Ba2MnH7 (Cm) by HSE06 -> volume of the conventional unit cell 261.3 Å³, number of formula units Z 2, volume per atom 13.06 Å³
MgAg2GeS4 (Fmm2) by MACE-MPA-0+D3(BJ) (machine-learned potential) -> cell volume V (Z = 4) 708.4 Å³
InSc2C (R-3m) by r2SCAN -> cell volume (hexagonal axes, 12 atoms) 222.3 Å³
HgCl2 (Pnma) by optB86b-vdW -> cell volume V 325.8 Å³, number of formula units Z 4
Al7CuSr2 (P-4m2) by r2SCAN -> conventional cell volume 213.4 Å³, number of formula units Z 1
moncheite (PtTe2) by PBEsol -> volume of the conventional unit cell 72.68 Å³, number of atoms in the cell 3, volume per atom 24.23 Å³
AlCr4GeC2 (P-6m2) by SevenNet-l3i5 (machine-learned potential) -> volume of the unit cell (Z = 1) 89.19 Å³
B2 InY by r2SCAN -> unit cell volume 52.92 Å³, number of formula units Z 1, volume per atom 26.46 Å³
Pt2CuAl3 (P4/mmm) by PET-MAD-S 1.6 (machine-learned potential) -> conventional cell volume (Z = 1) 84.43 Å³, volume per atom 14.07 Å³
IrKSe2 (R-3m) by r2SCAN -> cell volume V (hexagonal axes) 274.6 Å³, number of atoms in the cell 12
Pt7Si4 (Imm2) by MACE-MPA-0 (machine-learned potential) -> cell volume V 329.8 Å³, number of atoms in the cell 22
VTiO4 (Pmn21) by PET-OMat-S (machine-learned potential) -> cell volume (Z = 2) 126.3 Å³, volume per atom 10.52 Å³
TiHfPb2O6 (Pmm2) by PBE -> cell volume 140.0 Å³, number of atoms in the cell 10
CdCl2 (R-3m) by optB86b-vdW -> volume of the unit cell (hexagonal axes) 223.9 Å³, number of atoms in the cell 9
Ir3W (Pm-3m) by HSE06 -> unit-cell volume (Z = 1) 57.22 Å³
Ag3MnS4 (I-42m) by r2SCAN -> cell volume 346.2 Å³, number of atoms in the cell 16, volume per atom 21.64 Å³